r²SCAN gives Zr₄MoNi [#216] a modulus of the nickel nuclear quadrupole coupling e²Qq/h of 28.7 MHz and a highest Ni NQR frequency of 14.3 MHz. r²SCAN predicts that Sr₂NF [#227] has a modulus of the nitrogen nuclear quadrupole coupling e²Qq/h of 0.420 MHz, a highest N NQR frequency of 0.315 MHz, a principal component of the electric field gradient at the fluorine site of 1.24 ×10²¹ V/m² and an EFG asymmetry parameter η at the F site of 0.00. r²SCAN+rVV10 gives RbHgZnCl₅ [#15] a modulus of the zinc nuclear quadrupole coupling e²Qq/h of 3.69 MHz and a highest Zn NQR frequency of 1.02 MHz. r²SCAN gives Hf₄Co₂IrCu [#166] a modulus of the copper nuclear quadrupole coupling e²Qq/h of 1.08 MHz and a highest Cu NQR frequency of 0.540 MHz. r²SCAN predicts that Ni₆Zn₂Ge [#189] has a modulus of the germanium nuclear quadrupole coupling e²Qq/h of 40.9 MHz and a highest Ge NQR frequency of 6.81 MHz. r²SCAN predicts that Y₄AlSbS₉ [#41] has a modulus of the antimony nuclear quadrupole coupling e²Qq/h of 338 MHz and a highest Sb NQR frequency of 94.8 MHz. r²SCAN gives BaCa2Ag9 [R-3m] a modulus of the calcium nuclear quadrupole coupling e²Qq/h of 0.219 MHz and a highest Ca NQR frequency of 0.047 MHz. r²SCAN gives Ca2Sc4P3O2 [I4/mmm] a modulus of the scandium nuclear quadrupole coupling e²Qq/h of 26.5 MHz, a highest Sc NQR frequency of 5.45 MHz, a principal component of the electric field gradient at the oxygen site of 0.08 ×10²¹ V/m², an EFG asymmetry parameter η at the O site of 0.00, a modulus of the oxygen nuclear quadrupole coupling e²Qq/h of 0.052 MHz and a highest O NQR frequency of 0.016 MHz. r²SCAN gives Y₂PdZn [#11] a modulus of the zinc nuclear quadrupole coupling e²Qq/h of 15.4 MHz and a highest Zn NQR frequency of 4.63 MHz. r²SCAN predicts that Au4GaSb [P-1] has a modulus of the antimony nuclear quadrupole coupling e²Qq/h of 79.6 MHz and a highest Sb NQR frequency of 23.0 MHz. r²SCAN gives MgZr2C [R-3m] a modulus of the zirconium nuclear quadrupole coupling e²Qq/h of 28.3 MHz, a highest Zr NQR frequency of 8.50 MHz, a principal component of the electric field gradient at the carbon site of 0.14 ×10²¹ V/m² and an EFG asymmetry parameter η at the C site of 0.00. r²SCAN predicts that NbNiCu [#187] has a modulus of the nickel nuclear quadrupole coupling e²Qq/h of 4.52 MHz, a highest Ni NQR frequency of 2.26 MHz, a principal component of the electric field gradient at the copper site of 3.72 ×10²¹ V/m², an EFG asymmetry parameter η at the Cu site of 0.00, a modulus of the copper nuclear quadrupole coupling e²Qq/h of 19.8 MHz and a highest Cu NQR frequency of 9.88 MHz. r²SCAN+rVV10 predicts that C₁₂H₈N₂O₄S₂ [#15] has a modulus of the sulfur nuclear quadrupole coupling e²Qq/h of 41.6 MHz and a highest S NQR frequency of 22.9 MHz. r²SCAN+rVV10 gives Cs₃Eu₄Cl₁₂ [#204] a modulus of the europium nuclear quadrupole coupling e²Qq/h of 92.3 MHz, a highest Eu NQR frequency of 27.7 MHz, a principal component of the electric field gradient at the chlorine site of 3.36 ×10²¹ V/m², an EFG asymmetry parameter η at the Cl site of 0.20, a modulus of the chlorine nuclear quadrupole coupling e²Qq/h of 6.63 MHz and a highest Cl NQR frequency of 3.34 MHz. r²SCAN gives BaPt₂In₂ [#139] a modulus of the indium nuclear quadrupole coupling e²Qq/h of 59.7 MHz and a highest In NQR frequency of 9.95 MHz. r²SCAN+U predicts that CuSc₂NpO₈ [#12] has a modulus of the scandium nuclear quadrupole coupling e²Qq/h of 15.0 MHz and a highest Sc NQR frequency of 3.21 MHz.